DFT results

Q: What does r2SCAN with HSE06 band edges give for Al_i in orthorhombic LaAlO3 [Cmcm] (in the growth limit that most favours this defect) (remark: further charges may be stable)?
A: The E_form at the VBM (q = +3) is -10.19 eV, the E_form at the VBM (q = +2) is -5.67 eV and the E_form at the VBM (q = +1) is -1.44 eV.

Q: What does r2SCAN with HSE06 band edges give for V_Ag in keutschite (AgCu2AsS4) (in the growth limit that most favours this defect)?
A: The E_form at the VBM (q = 0) is 0.70 eV and the E_form at the VBM (q = -1) is 0.74 eV.

Q: What does r2SCAN+rVV10 with HSE06 band edges give for In on Te's site in AgInTe2 [I-42d] (in the growth that favours it most)?
A: The E_form at the VBM (q = +3) is 1.86 eV, the E_form at the VBM (q = +2) is 1.77 eV, the E_form at the VBM (q = +1) is 1.51 eV, the E_form at the VBM (q = 0) is 2.01 eV, the E_form at the VBM (q = -1) is 2.81 eV and the E_form at the VBM (q = -2) is 4.53 eV.

Task: estimate the r2SCAN with HSE06 band edges result for Se vacancy in CuMg2AlSe4 [I-42m] (in the growth that favours it most).
Answer: E_form at the VBM (q = +2) 1.09 eV, E_form at the VBM (q = +1) 2.27 eV, E_form at the VBM (q = 0) 3.13 eV, E_form at the VBM (q = -1) 5.47 eV and E_form at the VBM (q = -2) 8.48 eV

Task: estimate the r2SCAN+rVV10 with HSE06 band edges result for Si on Al's site in Al4SnSe7 [Pc] (site 2a at 0 0.06 0, in the growth that favours it most) (remark: further charges may be stable).
Answer: E_form at the VBM (q = +1) -1.02 eV and E_form at the VBM (q = -1) 3.42 eV

Q: What does r2SCAN with HSE06 band edges give for As on Si's site in BaSi2O5 [Pnma] (in the growth that favours it most)?
A: The E_form at the VBM (q = +1) is -1.66 eV, the E_form at the VBM (q = 0) is 2.18 eV and the E_form at the VBM (q = -1) is 5.72 eV.

Task: estimate the r2SCAN with HSE06 band edges result for V_O in monoclinic AuAsO4 [C2/c] (Wyckoff position 8f (0.18, 0.09, 0.78), chemical potentials set by the host's decomposition products) (remark: further charges may be stable).
Answer: E_form at the VBM (q = +1) 1.51 eV, E_form at the VBM (q = 0) 1.27 eV and E_form at the VBM (q = -1) 4.39 eV

Q: What does r2SCAN with HSE06 band edges give for Cu vacancy in LaCuOSe [P4/nmm] (in the growth that favours it most)?
A: The E_form at the VBM (q = 0) is 0.44 eV and the E_form at the VBM (q = -1) is 0.47 eV.

Q: What does r2SCAN with HSE06 band edges give for F_O in monoclinic RbLaW2O8 [C2/m] (4i, frac. coords. 0.08 0 0.91, growth conditions minimizing the defect's E_form)?
A: The E_form at the VBM (q = +1) is -2.77 eV, the E_form at the VBM (q = 0) is 1.43 eV and the E_form at the VBM (q = -1) is 5.65 eV.

Task: estimate the r2SCAN with HSE06 band edges result for Si_As in monoclinic TiAs2O7 [C2/c] (in the growth limit that most favours this defect).
Answer: E_form at the VBM (q = 0) 2.32 eV and E_form at the VBM (q = -1) 3.36 eV

Task: estimate the r2SCAN with HSE06 band edges result for F_O in orthorhombic La2Zn2O5 [Pnma] (8d site (0.21, 0.52, 0.29), growth conditions most favorable to the defect).
Answer: E_form at the VBM (q = +1) -0.97 eV and E_form at the VBM (q = -1) 4.95 eV

Task: estimate the r2SCAN with HSE06 band edges result for V_Li in monoclinic Li4SeO5 [C2/c] (8f site at (0.11, 0.17, 0.44), most favorable growth conditions for the defect) (remark: further charges may be stable).
Answer: E_form at the VBM (q = +1) 2.84 eV, E_form at the VBM (q = 0) 2.01 eV and E_form at the VBM (q = -1) 3.85 eV

Q: What does r2SCAN with HSE06 band edges give for Zr_Ba in tetragonal Ba4Zr3O10 [I4/mmm] (4e site, x = 0, y = 0, z = 0.3, in the growth limit that most favours the defect) (remark: further charges may be stable)?
A: The E_form at the VBM (q = +2) is -5.34 eV, the E_form at the VBM (q = +1) is -0.73 eV and the E_form at the VBM (q = 0) is 3.78 eV.

Q: What does r2SCAN with HSE06 band edges give for N_S in tetragonal Ag2MgSnS4 [P-42m] (in the growth limit that most favours this defect)?
A: The E_form at the VBM (q = +1) is 4.34 eV, the E_form at the VBM (q = 0) is 3.44 eV and the E_form at the VBM (q = -1) is 4.34 eV.

Task: estimate the r2SCAN with HSE06 band edges result for N_Se in monoclinic Zn3Se2S [Cc] (4a site at x = 0.38, y = 0.08, z = 0.13, growth conditions giving the lowest defect formation energy).
Answer: E_form at the VBM (q = +1) 3.48 eV, E_form at the VBM (q = 0) 2.92 eV and E_form at the VBM (q = -1) 3.00 eV

Q: What does r2SCAN with HSE06 band edges give for Y_Cu in hexagonal Y3CuGeS7 [P63] (in the growth limit that most favours this defect) (remark: further charges may be stable)?
A: The E_form at the VBM (q = +2) is -0.41 eV and the E_form at the VBM (q = 0) is 4.07 eV.